Simulation summary

## amorphous 52.9B₂O₃-31.9SiO₂-15.1Al₂O₃ (mol%)
r2SCAN results
remark: a learned potential made the glass
DC dielectric constant: 4.123

## amorphous 47HfO₂-31ZrO₂-22TiO₂ (mol%)
r2SCAN results
remark: a learned potential made the glass
DC dielectric constant: 22.497

## a-Sb₅₇S₄₃
r2SCAN results
remark: a learned potential made the glass
DC dielectric constant: 26.424

## amorphous In30Sn27Ge26Zn17 oxide
r2SCAN results
remark: a learned potential made the glass
DC dielectric constant: 13.043

## amorphous 64.6SiO₂-22B₂O₃-13.4ZrO₂ (mol%)
r2SCAN results
remark: a learned potential made the glass
DC dielectric constant: 4.781

## a-Al₀.₈₃Sc₀.₁₇O₁.₁₂₈N₀.₂₄₈
r2SCAN results
remark: a learned potential made the glass
DC dielectric constant: 10.351

## a-As₂₉S₇₁
r2SCAN results
remark: a learned potential made the glass
DC dielectric constant: 7.447

## amorphous 53.8Al₂O₃-33.8SiO₂-12.3SrO (mol%)
r2SCAN results
remark: a learned potential made the glass
DC dielectric constant: 7.696

## a-Sb₄₀Ga₂₄Te₂₆Se₁₀
r2SCAN results
remark: a learned potential made the glass
DC dielectric constant: 25.879

## a-Sn₁₅Ge₁₂Se₇₃
r2SCAN results
remark: a learned potential made the glass
DC dielectric constant: 11.939

## amorphous 65.9HfO₂-15Nb₂O₅-14.4MgO-4.8Al₂O₃ (mol%)
r2SCAN results
remark: a learned potential made the glass
DC dielectric constant: 18.922

## amorphous 70SiO₂-30BaO (mol%)
r2SCAN results
remark: a learned potential made the glass
DC dielectric constant: 7.484

## amorphous 56SiO₂-34.1MgO-9.9B₂O₃ (mol%)
r2SCAN results
remark: a learned potential made the glass
DC dielectric constant: 5.739

## amorphous 52.3Ta₂O₅-27.9Y₂O₃-19.8HfO₂ (mol%)
r2SCAN results
remark: a learned potential made the glass
DC dielectric constant: 19.013

## amorphous 43.4ZnO-36.1SnO₂-17.5Ga₂O₃-3In₂O₃ (mol%)
r2SCAN results
remark: a learned potential made the glass
DC dielectric constant: 13.223

## a-Si₀.₆₈B₀.₃₂O₀.₇₃₆N₀.₇₃₆
r2SCAN results
remark: a learned potential made the glass
DC dielectric constant: 5.346

## a-Ge₂₀Si₁₆Sb₇Se₅₇
r2SCAN results
remark: a learned potential made the glass
DC dielectric constant: 12.376

## a-Sb₃₁As₁₉Se₅₀
r2SCAN results
remark: a learned potential made the glass
DC dielectric constant: 29.018

## amorphous Si64Sr36 oxide
r2SCAN results
remark: a learned potential made the glass
DC dielectric constant: 7.542

## amorphous Al42B29Ca17Si12 oxide
r2SCAN results
remark: a learned potential made the glass
DC dielectric constant: 6.953

## a-As₂₉Sb₂₀Te₅₁
r2SCAN results
remark: a learned potential made the glass
DC dielectric constant: 34.2

## a-Ge₅₀Te₃₉Se₁₁
r2SCAN results
remark: a learned potential made the glass
DC dielectric constant: 29.272

## amorphous Ga89Al11 oxide
r2SCAN results
remark: a learned potential made the glass
DC dielectric constant: 11.713

## a-Si₀.₆₅Al₀.₂₁Y₀.₁₄O₁.₂₆N₀.₃₇₆
r2SCAN results
remark: a learned potential made the glass
DC dielectric constant: 8.203

## amorphous 40.8Al₂O₃-59.2MgO (mol%)
r2SCAN results
remark: a learned potential made the glass
DC dielectric constant: 9.423

## amorphous 69TiO₂-14.9Nb₂O₅-16.1HfO₂ (mol%)
r2SCAN results
remark: a learned potential made the glass
DC dielectric constant: 27.278

## amorphous 93.6SiO₂-6.4Al₂O₃ (mol%)
r2SCAN results
remark: a learned potential made the glass
DC dielectric constant: 4.011

## amorphous Ge9Se83S8
r2SCAN results
remark: a learned potential made the glass
DC dielectric constant: 7.217

## amorphous Si93Ca7 oxynitride with 51% N
r2SCAN results
remark: a learned potential made the glass
DC dielectric constant: 6.805

## amorphous 73.4HfO₂-26.6La₂O₃ (mol%)
r2SCAN results
remark: a learned potential made the glass
DC dielectric constant: 22.718

## amorphous 32B₂O₃-24.6K₂O-36.1SiO₂-7.4Al₂O₃ (mol%)
r2SCAN results
remark: a learned potential made the glass
DC dielectric constant: 5.38

## amorphous 73.4SiO₂-13.9Li₂O-12.7B₂O₃ (mol%)
r2SCAN results
remark: a learned potential made the glass
DC dielectric constant: 4.698